Calculated properties

compound  space group  theory  remark  B/G  longitudinal sound velocity [km s⁻¹]  transverse sound velocity [km s⁻¹]  v_m [km s⁻¹]  Θ_D [K]  lower limit of lattice thermal conductivity [W/m·K]
orthorhombic Y₅Bi  #65  DFT-r2SCAN  metallic, and in good metals electrons carry most of the heat  1.95  3.59  1.98  2.21  209  0.43
tetragonal Zr₁₂Zn₃In  #123  DFT-r2SCAN  metallic, and in good metals electrons carry most of the heat  1.95  4.86  2.68  2.99  322  0.75
tetragonal Ni₃P  #86  DFT-r2SCAN  metallic, and in good metals electrons carry most of the heat  3.72  6.09  2.71  3.06  414  1.3
triclinic Ca₂InS₄  #2  DFT-r2SCAN  -  1.69  4.62  2.66  2.95  306  0.67
Ca2Pd4ZnSn3  P-4m2  DFT-r2SCAN  metallic, and in good metals electrons carry most of the heat  7.31  3.73  1.27  1.44  154  0.45
rhombohedral Y₃Fe₈Al  #160  DFT-r2SCAN  metallic, and in good metals electrons carry most of the heat  1.99  4.99  2.74  3.05  361  0.92
SrSc2O4  C2/c  DFT-r2SCAN  -  2.05  7.21  3.92  4.37  549  1.5
orthorhombic C₂H₉GeNO  #62  r2SCAN+rVV10  -  1.74  2.93  1.67  1.86  263  0.79
Cu2AgZn8  C2/m  DFT-r2SCAN  metallic, and in good metals electrons carry most of the heat  3.01  4.36  2.09  2.35  293  0.83
tetragonal Ta₂Nb₅Pt  #139  DFT-r2SCAN  metallic, and in good metals electrons carry most of the heat  2.73  5.00  2.48  2.78  319  0.82